According to LDA, MgPdF6 (space group Pn-3) has a formation enthalpy of -2.33 eV atom⁻¹.
At the r²SCAN level, Ti₃Mn₈Ga (space group Cm) shows a formation enthalpy of -0.10 eV atom⁻¹.
According to WC, In₃GaAs₄ (space group P4̄m2) (remark: doubtful: it includes the strain energy of another functional's geometry) has a formation enthalpy of -0.20 eV atom⁻¹.
According to MACE-MPA-0 (machine-learned potential), ZrWSi (space group P6̄2m) has a formation enthalpy of -0.60 eV atom⁻¹.
At the MS-PBEl level, Pd₆SnSb₂ (space group P6̄2m) (remark: doubtful: it includes the strain energy of another functional's geometry) shows a formation enthalpy of -0.52 eV atom⁻¹.
At the r²SCAN level, PZT 40/60 (Pb₅Zr₂Ti₃O₁₅) (space group Cm) shows a formation enthalpy of -2.60 eV atom⁻¹.
At the WC level, Sc₆PtTe₂ (space group P6̄2m) (remark: doubtful: it includes the strain energy of another functional's geometry) shows a formation enthalpy of -0.91 eV atom⁻¹.
At the r²SCAN level, CuMg4O5 (space group I4/mmm) shows a formation enthalpy of -2.49 eV atom⁻¹.